First-principles data

crystal	symmetry	method	result
InScGaAlO6	R3	LDA	volume of the conventional unit cell (hexagonal axes) 307.6 Å³; number of atoms in the cell 30
Ru7Rh2	P-31m	MACE-MPA-0 (machine-learned potential)	conventional cell volume 126.7 Å³; number of atoms in the cell 9
RbKSSe	P3m1	r²SCAN	cell volume V (4 atoms) 139.6 Å³
ordered GaTe0.5S0.5	Pmma	HSE06+D3	unit-cell volume (16 atoms) 397.9 Å³
GaAl2As3	I-4m2	GFN1-xTB (tight binding)	unit cell volume 269.1 Å³; number of formula units Z 2
KScPb2O6	Amm2	MACE-MPA-0 (machine-learned potential)	cell volume 316.5 Å³; number of atoms in the cell 20; volume per atom 15.82 Å³
Cs3KNa8(BO3)4	Pmm2	r²SCAN	volume of the conventional unit cell 394.8 Å³; number of atoms in the cell 28; volume per atom 14.10 Å³
ordered Sc0.5Ga0.5N	P-4m2	PET-MAD-S 1.6 (machine-learned potential)	cell volume V 102.8 Å³; number of atoms in the cell 8
cubic perovskite BaGeO3	-	MACE-MPA-0 (machine-learned potential)	cell volume V 62.95 Å³; number of formula units Z 1
Hg4STe3	Cm	HSE06	unit cell volume 525.3 Å³; number of formula units Z 2; volume per atom 32.83 Å³
BaSrBiSbO6	F-43m	r2SCAN50	unit-cell volume (40 atoms) 598.6 Å³; volume per atom 14.96 Å³
Cs3Pb2Br7	I4/mmm	r2SCAN+rVV10	cell volume V 1012 Å³; number of atoms in the cell 24
Fr2CrS2	Ibam	r2SCAN+rVV10	unit-cell volume 667.2 Å³; number of atoms in the cell 20
C26H12F2N2O4	P2_1/c	r2SCAN+D3(BJ)	unit cell volume (Z = 2) 925.3 Å³; volume per atom 10.06 Å³
DyAl	Pm-3m	r²SCAN	conventional cell volume 46.00 Å³; number of atoms in the cell 2; volume per atom 23.00 Å³
GeSc2SeTe3	Imm2	PBEsol	volume of the conventional unit cell (Z = 2) 373.7 Å³; volume per atom 26.70 Å³
B3AlN3As	Cm	HISS	volume of the conventional unit cell (Z = 2) 137.8 Å³
AuTlS2	P4/mbm	r2SCAN+SOC	cell volume 200.7 Å³; number of atoms in the cell 8; volume per atom 25.08 Å³
β-MnB	-	revTPSS	unit cell volume 65.20 Å³; number of formula units Z 4
MnTe2	Pa-3	PET-OMat-S (machine-learned potential)	unit cell volume (12 atoms) 257.4 Å³
Ru2CoAl3	P4/nmm	PBEsol	unit cell volume (Z = 2) 151.1 Å³
cubic SrZrO3	Pm-3m	MACE-MPA-0 (machine-learned potential)	volume of the unit cell (Z = 1) 73.90 Å³; volume per atom 14.78 Å³
YAu8Al4	I4/mmm	r²SCAN	volume of the unit cell 457.6 Å³; number of atoms in the cell 26
BaAu5	P6/mmm	r²SCAN	volume of the unit cell (6 atoms) 133.5 Å³
Cr2Nb2C3	C2/m	PBEsol	unit-cell volume 150.0 Å³; number of formula units Z 2; volume per atom 10.71 Å³
Co3NiCu6	R-3m	r²SCAN	unit cell volume (hexagonal axes, 60 atoms) 667.8 Å³
Pb5Ge3O11	P3	BEEF-vdW	cell volume V (Z = 3) 1053 Å³
YPt2In3	P6/mmm	r²SCAN	unit cell volume 127.4 Å³; number of atoms in the cell 6
cubic Mg2Si	-	CHGNet 0.3.0 (machine-learned potential)	volume of the conventional unit cell (Z = 4) 257.5 Å³
Al4TiGeO10	Amm2	PBEsol	unit-cell volume 321.9 Å³; number of atoms in the cell 32
ZrVGe	P4/nmm	PET-MAD-S 1.6 (machine-learned potential)	unit-cell volume (Z = 2) 101.8 Å³
Na3Sr3Sb2Bi	P-62m	PBEsol	unit cell volume (9 atoms) 284.1 Å³